Computed values

At the r²SCAN level, a neutral Ba vacancy in BaMn2Ge2 (I4/mmm) (Ba-rich) shows a unrelaxed formation energy of 3.68 eV and a change of net moment of 0.0 μB. At the r²SCAN level, tetragonal Mg4Ag (I4/mmm) shows an interband ε2 (0.5 eV) of 53, an interband ε2 (0.75 eV) of 51, an interband ε2 (1 eV) of 79, an interband ε2 (1.25 eV) of 47, an interband ε2 (1.5 eV) of 35 and an interband ε2 (2 eV) of 14. At the r²SCAN + SOC level, orthorhombic ordered Ba1.5Sr0.5Si (Pmc2_1) (remark: The undoped crystal's own electrons and holes change the coefficient by 10 μV/K or more up to 10¹⁹ per cm³ at 600 K and up to 10²⁰ at 900 K, and the second set's often at heavier doping and lower temperature too. Those values, of which some even have their sign reversed, hang on the gap, and on giving electrons and holes the same relaxation time. r2SCAN usually makes a gap too narrow. HSE06 gives these bands a gap of 0.60 eV) shows a undoped Seebeck coefficient (a, 300 K) of 103 μV/K, a undoped Seebeck coefficient (a, 600 K) of 11 μV/K, a undoped Seebeck coefficient (a, 900 K) of -20 μV/K and a undoped Seebeck coefficient (b, 600 K) of -145 μV/K. According to HISS+SOC, tetragonal SrSb4O6Br2 (I4/mmm) (-1.5% biaxial strain in the (001) plane) has a calculated band gap of 1.88 eV. At the HSE level, monoclinic Bi2ScS4Cl (C2/m) shows a calculated least direct gap of 2.82 eV. According to r²SCAN+rVV10, monoclinic CaZnInBr5 (C2/c) has a band centre from the valence band top (filled shells, Br 4p) of -2.17 eV. According to r²SCAN + SOC, electrons as charge carriers in triclinic As2Te2S (P-1) (remark: The undoped crystal's own electrons and holes change the coefficient by 10 μV/K or more up to 10¹⁸ per cm³ at 600 K and up to 10¹⁹ at 900 K, and the second set's often at heavier doping and lower temperature too. Those values hang on the gap, and on giving electrons and holes the same relaxation time. r2SCAN usually makes a gap too narrow. HSE06 gives these bands a gap of 0.74 eV) has a Seebeck coefficient at 900 K (doping 1e+18 per cm³) of -224 μV/K, a Seebeck coefficient at 900 K (doping 1e+19 per cm³) of -292 μV/K, a Seebeck coefficient at 900 K (doping 1e+20 per cm³) of -243 μV/K and a Seebeck coefficient at 900 K (doping 1e+21 per cm³) of -66 μV/K. At the r²SCAN+rVV10 level, rhombohedral ordered PtBr0.5Cl0.5 (R3m) shows an electron density of states mass of 2.6 m_e, an effective density of conduction states at 300 K of 1.1e+20 per cm³, a distance to the next conduction band of 1.26 eV, a hole mass of 0.42 m_e, a hole density of states mass of 0.39 m_e and an effective density of valence states at 300 K of 6.2e+18 per cm³. According to HSE06 + SOC, CdxMg1−xS (x = 0.25)/ZnSe1−xTex (x = 0.25), coherently strained to (001)-oriented ZnSe has an electron barrier from the first layer into the second of -0.018 eV, a hole barrier from the first layer into the second of -1.754 eV, a calculated first layer's gap of 3.704 eV and a calculated second layer's gap of 1.931 eV. At the HSE level, a vacant lanthanum site in tetragonal La4Si2O7S3 (I4_1/amd) (site 16h at 0 0.01 0.34) (remark: further charges may be stable) shows a transition level below conduction band (+3/+1) of 3.40 eV, a transition level above valence band (+1/-3) of 1.12 eV and a transition level below conduction band (+1/-3) of 2.62 eV. At the r²SCAN level, orthorhombic BaAg2In5 (011) (Immm) (terminated by half a plane of Ba, with In beneath) shows a tensile surface stress averaged over directions of 1.0 N/m. According to r²SCAN+U, double perovskite Ba2CoMoO6 has an energy above hull of 0.0 meV/atom and a density of 6.56 g/cm³. At the r²SCAN+rVV10 level, monoclinic TlGeCl3 (P2_1/m) shows a hole mass (at 3° from the normal to the bc plane) of 1.1 m_e, a hole mass (at 3° from c) of 1.9 m_e and a hole mass (along b) of 5.8 m_e. At the r²SCAN level, Chevrel-phase YbMo6S8 shows a mean Bader charge (Yb) of 1.76 e, a mean Bader charge (Mo) of 1.00 e and a mean Bader charge (S) of -0.97 e. According to r²SCAN, chalcopyrite AgGaSe2 (I-42d) (at 300 K) has a frequency below which heat is carried (50%) of 32 cm-1 and a frequency below which heat is carried (90%) of 98 cm-1. According to r²SCAN with HSE06 band edges, a magnesium-on-aluminum antisite in tetragonal CuMg2AlSe4 (I-42m) (in the growth that favours it most) (remark: further charges may be stable) has a formation energy with Fermi level at valence band top (charge 0) of 0.94 eV and a formation energy with Fermi level at valence band top (charge -1) of 1.57 eV. According to r²SCAN+rVV10, monoclinic PbSnH2Cl8 (C2/m) has a mean Bader charge (Pb) of 1.35 e, a mean Bader charge (Sn) of 2.13 e, a mean Bader charge (H) of 0.40 e and a mean Bader charge (Cl) of -0.54 e. At the r²SCAN+rVV10 level, tetragonal Zr3SiO8 (I-42m) shows a density of 5.57 g/cm³, an energy above competing phases of 38 meV/atom and a cohesive energy of 7.37 eV/atom. According to r²SCAN, an interstitial sulfur atom in cubic Ta3Al2N (P4_132) (remark: with the framework broken) has a binding energy of one added S atom of -3.82 eV. At the DFT-LDA level, monoclinic CdSnZnO3 (010) (P2_1/m) (8.8 Å film) shows a calculated band gap of 0.74 eV. According to r²SCAN+U+rVV10, tetragonal Cs3MnI5 (I4/mcm) has an effective density of valence states at 300 K of 1.2e+20 per cm³, a distance to the next valence band of its spin of 0.00 eV and a distance to the valence top of the other spin of 0.01 eV. According to r²SCAN+rVV10, a-Al18Si9B7.1Zr3.4O62.5 (remark: a learned potential made the glass) has a mean Born charge (Al) of 2.78 e, a mean Born charge (B) of 2.24 e, a mean Born charge (O) of -1.75 e, a mean Born charge (Si) of 3.22 e and a mean Born charge (Zr) of 4.29 e. According to r²SCAN with HSE06 band edges, a substitutional indium impurity at the cadmium site in tetragonal ordered Cd0.2Zn0.8Se (I-4m2) (in the growth that favours it most) has a formation energy with Fermi level in mid gap of -0.12 eV. At the r²SCAN level, orthorhombic AuScSnSeS2 (010) (Cmcm) (Sn-terminated, with Au beneath, from the bulk band edges) shows a surface ionization energy of 4.58 eV.